Computed values

crystal  symmetry  case  theory  remark  result  measured
Mg₂AlSn  I4/mmm  -  r2SCAN  -  volume-normalized absorption cross section of a small nanosphere in water (400–700 nm) 6.6 μm²/μm³; volume-normalized absorption cross section of a small nanosphere in water (700–1350 nm) 3.2 μm²/μm³  -
Cu₁₅Zn₄Si  P4/mmm  -  r2SCAN  -  lightness (L*) 87; a* (CIELAB colour) 3; b* coordinate in CIELAB colour space 17; C*_ab 18  -
AgLaTe₂  P2₁/c  temperature: 300  Boltzmann equation in PET-MAD, on a structure that the potential relaxed and DFT didn't  -  average κ_L at room temperature (MLIP, BTE) 1.04 W/mK; lattice thermal conductivity along the most conductive direction at room temperature from the Boltzmann transport equation with a machine-learned potential 1.14 W/mK; lattice thermal conductivity along the least conductive direction at room temperature (BTE, machine-learned potential) 0.86 W/mK; highest-to-lowest directional ratio of lattice thermal conductivity κ_l at room temperature obtained by solving the BTE with a machine learning potential (MLP) 1.33; κ_L,avg (300 K, isotopically pure, BTE, MLIP) 1.04 W/mK; MLIP-BTE average phonon linewidth normalized by frequency at room temperature 3.66 %  -
HfCo₃  R3̄m  -  r2SCAN  -  net magnetic moment μ 0.92 μB per atom  HfCo3 (C15, Fd-3m): saturation moment per atom = 0.09 μB
C2/m Hf₂Te(001) grown on Pnma Ni₂Si(001)  -  -  r²SCAN+rVV10  -  work of interfacial separation 2.16 J m⁻²; closest atomic contact across the interface 2.59 Å; Φ(Hf₂Te) − Φ(Ni₂Si) -1.33 eV  -
SbPTeSe₂  Cm  with the lattice vectors of SbAsTeSe₂  r²SCAN+D3(BJ)  doubtful: the gap is so narrow that the bands may be crossed or inverted  calculated smallest direct gap 0.117 eV  -
GaSnCl₃  R3̄  -  r²SCAN+rVV10 shifted to the HSE06 gap  -  n(0) 2.13; high-frequency relative permittivity 4.56; n at 589 nm 2.23; static electronic birefringence 0.046; birefringence Δn at 589 nm 0.068; V_d 16  -
Li₃Sc₃SnGe₂  P6̄2m  -  r2SCAN  -  EFG asymmetry parameter η at the Sn site 0.00; zz component of the Ge electric-field-gradient tensor in its principal axis system -1.26 ×10²¹ V/m²; EFG asymmetry parameter η at the Ge site 0.00; magnitude of the Ge quadrupole coupling constant 5.97 MHz; frequency of the uppermost Ge NQR line 0.995 MHz  -
Ti4Rh3Pd2  C2/m  -  r2SCAN  -  average Bader charge of Ti 1.43 e; average Bader charge of Rh -1.23 e; average Bader charge of Pd -1.02 e  -
Ga in contact with 4H-SiC(0001̄)  -  -  r2SCAN  -  interfacial energy per unit area (γ_int) 1.42 J m⁻²  -
CdPdF₆  R3̄  n-type conduction  HSE06 + SOC  -  maximum S²σ/τ at room temperature 20 ×10¹⁰ W/(m K² s); maximum S²σ/τ at 600 K 32 ×10¹⁰ W/(m K² s); maximum S²σ/τ at 900 K 34 ×10¹⁰ W/(m K² s)  -
MoO3  R3c  (11-20) surface, ending in 2 O over O  r2SCAN  -  offset of occupied surface levels above the VB edge 0.50 eV; tensile surface stress τ averaged over in-plane directions 0.3 N/m  -
RhGeSe₄  C2/m  -  r²SCAN+rVV10  -  bulk elastic modulus 60 GPa  -
Ag₃SF  R3  (101̄1) face  r2SCAN  -  surface energy γ 0.31 J m⁻²  -
Cs₅InBr₆  C2/m  -  r²SCAN+rVV10  -  energy above hull (E_hull) 62 meV/atom; crystal binding energy relative to isolated atoms 3.07 eV atom⁻¹; mass per unit volume 3.88 g/cm³  -
MnBiS₂Cl  Pnma  -  PBEsol  not the ground state  largest atomic spin magnetic moment 4.305 μB  -
Ca₂Rh₄IrB₄  Fmmm  -  r2SCAN  -  zz component of the Ca electric-field-gradient tensor in its principal axis system 2.83 ×10²¹ V/m²; EFG asymmetry parameter η at the Ca site 0.84; magnitude of the Ca quadrupole coupling constant 2.79 MHz; frequency of the uppermost Ca NQR line 0.553 MHz; EFG asymmetry parameter η at the B site 0.98  -
CrVSe₃  P2₁/m  -  r2SCAN  -  mean Cr spin magnetic moment including the spin polarization it induces 3 μB; mean V spin magnetic moment including the spin polarization it induces 2 μB  -
BeSiAsP  I2₁2₁2₁  point defect V_P  r²SCAN with HSE06 band edges  -  ε(0/+1) − E_v 0.86 eV; E_c − ε(0/+1) 0.67 eV; ε(−1/0) − E_v 1.44 eV; E_c − ε(−1/0) 0.09 eV  -
Co₂AuTe₄  C2/m  -  r²SCAN+rVV10  -  calculated energy band gap 0.00 eV  -
Ti₂Nb₂WRu₃  P4/mmm  -  MACE-MPA-0 (machine-learned potential)  -  E − E(P4mm order, 17% unlike pairs) 51.84 meV/atom  -
Cs3NaMn2I9  P-3m1  -  r²SCAN+U+rVV10  -  plasma frequency 0.84 eV; Fermi-surface rms average of v_F 2.31 ×10⁵ m/s; ρ_0λ product 176 ×10⁻¹⁶ Ω m²; lowest Drude plasma frequency 0.64 eV; maximum plasma frequency 0.93 eV; ρ × λ (best axis) 149 ×10⁻¹⁶ Ω m²  -
Ti2Rh3Sn  P-3m1  -  r2SCAN  -  density of states at the Fermi level with spin-orbit coupling 0.73 per eV per atom  -
ScSe₂  C2/m  -  r²SCAN + SOC  The undoped crystal's own electrons and holes change the coefficient by 10 μV/K or more up to 10¹⁹ per cm³ at 600 K and up to 10¹⁹ at 900 K, and the second set's often at heavier doping and lower temperature too. Those values hang on the gap, and on giving electrons and holes the same relaxation time. r2SCAN usually makes a gap too narrow. HSE06 gives these bands a gap of 0.87 eV  undoped electrical conductivity normalised by relaxation time τ (third principal axis, 300 K) 0.00033 ×10¹⁸ per Ω m s; undoped electrical conductivity normalised by relaxation time τ (third principal axis, 600 K) 0.042 ×10¹⁸ per Ω m s; undoped electrical conductivity normalised by relaxation time τ (third principal axis, 900 K) 0.30 ×10¹⁸ per Ω m s  -